Simulation summary

r2SCAN meta-GGA predicts that Cs2GeAs2 (No. 72) has an electric field gradient Vzz at the As site of -23.43 10²¹ V/m², a field-gradient asymmetry (Vxx − Vyy)/Vzz at the As nucleus of 0.71, a zero-field NQR frequency ν_NQR of ⁷⁵As of 95.2 MHz and a ⁷⁵As quadrupole coupling constant of 176.2 MHz. r²SCAN+rVV10 predicts that C6H10O5 (No. 5) has an incompressibility of 16 GPa. r2SCAN meta-GGA predicts that Ba6IrAg (P-31c) has an elastic stiffness constant C11 of 21.4 GPa, an elastic stiffness constant C12 of 7.4 GPa, an elastic stiffness constant C13 of 5.6 GPa, an elastic stiffness constant C33 of 24.9 GPa, an elastic stiffness constant C44 of 4.9 GPa and an elastic stiffness constant C15 of -2.2 GPa. r2SCAN meta-GGA predicts that SnIrLa3 (No. 62) has a DOS at the Fermi level (SOC included) of 0.72 per eV per atom. r²SCAN + SOC gives CsRbAu2Se2 (Amm2) a r2SCAN-calculated gap including spin-orbit effects of 1.97 eV. G0W0@r²SCAN predicts that CrLi4Si5N10 (No. 8) has a lowest direct QP gap from one-shot GW starting from r2SCAN of 2.92 eV and a r2SCAN-based G0W0 direct–fundamental gap difference of 0.02 eV. r²SCAN+rVV10 gives GaPSe4 (No. 112) a CBM effective mass of 0.76 mₑ. r²SCAN+rVV10 predicts that NbAuK2Se4 (No. 70) has a formation energy per atom of -1.01 eV per atom. r²SCAN+rVV10, against HSE06's band edges predicts that the hydrogen interstitial (H_i) in BiAl4Sb3 (No. 121) has a donor energy level below the bottom of the conduction band of 1.10 eV, an EA − EV of 0.43 eV, a distance of the deepest charge transition level from the closer band edge of 0.43 eV and a H⁺ interstitial formation energy at the valence band edge of 1.30 eV. HISS gives Ag3PS2Te2 (No. 5) a computed bandgap energy of 1.93 eV. HSE06 hybrid DFT gives InIr2Ti (No. 123) an electronic DOS in a window of about ±0.4 eV centered on the Fermi energy of 0.276 states/eV per atom. r²SCAN with HSE06 band edges gives silicon replacing zirconium (SiZr) in polar orthorhombic ZrO2 (remark: further charges may be stable) a number of unpaired electrons in the +4 charge state of 0.00, a number of unpaired electrons in the +3 charge state of 1, a number of unpaired electrons in the +2 charge state of 0.00, a number of unpaired electrons in the 0 charge state of 0.00, a number of unpaired electrons in the -1 charge state of 1 and a number of unpaired electrons in the -2 charge state of 0.00. r²SCAN with HSE06 band edges gives Cl on S's site in Na2Cu4S3 (C2/m) (site 4i at 0.34 0 0.89) (remark: further charges may be stable) a (1-/1+) transition level above the valence band of 0.50 eV and a (1-/1+) transition level below the conduction band of 0.28 eV. HSE06 hybrid DFT gives Na2HoWO8P (No. 73) (remark: 4f levels left out) a computed minimum direct band gap of 6.47 eV, a computed band gap with SOC of 6.42 eV and a computed Eg^dir (with SOC) of 6.42 eV. r2SCAN meta-GGA gives Tm2Si2O7 (C2/m) a Froehlich coupling parameter of the electron polaron of 2.13, a polaron binding energy for electrons of 156 meV, a polaron-renormalized electron effective mass of 0.75 mₑ and an average LO phonon energy of 71 meV. r2SCAN meta-GGA gives InPdHf (No. 189) an EFG Vzz (Hf) of 8.18 ×10²¹ V/m², a ηQ(Hf) of 0.04, a Hf NQCC (absolute value) of 666 MHz, a highest-frequency Hf NQR line of 143 MHz, an EFG Vzz (In) of 5.93 ×10²¹ V/m² and a ηQ(In) of 0.65.